{"compound": "Ti2NbCN2", "space_group": "I4mm", "method": "r2SCAN+SOC", "unit cell volume (12 atoms) [Å³]": 121.8, "volume per atom [Å³]": 10.15}
{"compound": "OsPt15Se16", "space_group": "Fmm2, orthorhombic", "method": "r²SCAN", "volume of the unit cell [Å³]": 2770, "number of formula units Z": 4}
{"compound": "InTi4GeN2", "space_group": "P-6m2, hexagonal", "method": "r2SCAN+D3(BJ)-ATM", "cell volume [Å³]": 107.1, "number of atoms in the cell": 8, "volume per atom [Å³]": 13.39}
{"compound": "AuIn2Ni3", "space_group": "P6/mmm, hexagonal", "method": "r2SCAN+SOC", "volume of the conventional unit cell [Å³]": 99.39, "number of atoms in the cell": 6}
{"compound": "rutile TiO2", "space_group": "P42/mnm", "method": "LDA", "unit-cell volume [Å³]": 60.63, "number of atoms in the cell": 6}
{"compound": "gallium(III) oxide", "space_group": "C2/m, monoclinic", "method": "PET-OMat-S (machine-learned potential)", "volume of the unit cell (30 atoms) [Å³]": 345.8, "volume per atom [Å³]": 11.53}
{"compound": "Ag2Te2S", "space_group": "C2/m, monoclinic", "method": "LDA", "volume of the conventional unit cell [Å³]": 508.2, "number of formula units Z": 4}
{"compound": "Bi2YSbTe6", "space_group": "Pm, monoclinic", "method": "r2SCAN+rVV10", "unit cell volume [Å³]": 344.7, "number of formula units Z": 1}
{"compound": "mercury(II) cyanamide", "space_group": "P21/c, monoclinic", "method": "rVV10", "cell volume V [Å³]": 251.9, "number of atoms in the cell": 16}
{"compound": "RuV2Nb", "space_group": "Fm-3m, cubic", "method": "r²SCAN", "volume of the unit cell (16 atoms) [Å³]": 228.0}
{"compound": "Ag3Fe2B", "space_group": "P21/m, monoclinic", "method": "r²SCAN", "unit cell volume [Å³]": 161.3, "number of formula units Z": 2, "volume per atom [Å³]": 13.44}
{"compound": "CuPtY2", "space_group": "P4/mmm, tetragonal", "method": "PBEsol", "volume of the conventional unit cell (4 atoms) [Å³]": 81.21, "volume per atom [Å³]": 20.30}
{"compound": "Sn7Ru3", "space_group": "Im-3m, cubic", "method": "PET-OMATPES (a learned potential that was trained on r2SCAN), at its own relaxed structure and not DFT's", "volume of the conventional unit cell [Å³]": 833.2, "number of atoms in the cell": 40}
{"compound": "Al2HgTe4", "space_group": "P-42m, tetragonal", "method": "PET-MAD-S 1.6 (machine-learned potential)", "cell volume V [Å³]": 229.7, "number of formula units Z": 1}
{"compound": "MoW2Ti3B4", "space_group": "Amm2, orthorhombic", "method": "r²SCAN", "unit-cell volume [Å³]": 226.0, "number of formula units Z": 2}
{"compound": "IrY4Se3", "space_group": "Cmmm, orthorhombic", "method": "SevenNet-0 (machine-learned potential)", "conventional cell volume (Z = 2) [Å³]": 397.4}
{"compound": "Pd3Pt2", "space_group": "I4/mmm, tetragonal", "method": "HSE06", "conventional cell volume [Å³]": 149.2, "number of formula units Z": 2}
{"compound": "Al3Ge", "space_group": "P63/mmc, hexagonal", "method": "MACE-MPA-0 (machine-learned potential)", "cell volume [Å³]": 136.1, "number of formula units Z": 2}
{"compound": "MoSnS3Te", "space_group": "P3m1, trigonal", "method": "r2SCAN+rVV10", "unit-cell volume (Z = 1) [Å³]": 139.6}
{"compound": "Co2LuYC2", "space_group": "Fmmm, orthorhombic", "method": "r²SCAN", "conventional cell volume (Z = 8) [Å³]": 704.6}
{"compound": "Cu8VNb3", "space_group": "C2/m, monoclinic", "method": "r²SCAN", "cell volume V (Z = 2) [Å³]": 319.0, "volume per atom [Å³]": 13.29}
{"compound": "germanium", "method": "r2SCAN+rVV10", "unit cell volume [Å³]": 180.6, "number of atoms in the cell": 8}
{"compound": "TaZr2C3", "space_group": "Immm, orthorhombic", "method": "r²SCAN", "volume of the unit cell [Å³]": 147.8, "number of formula units Z": 2}
{"compound": "La2Al2Pb3Ge", "space_group": "P3m1", "method": "r²SCAN", "remark": "doubtful: it relaxed to a cell whose proportions differ from the given one's by over 8%", "cell volume V (8 atoms) [Å³]": 229.1, "volume per atom [Å³]": 28.63}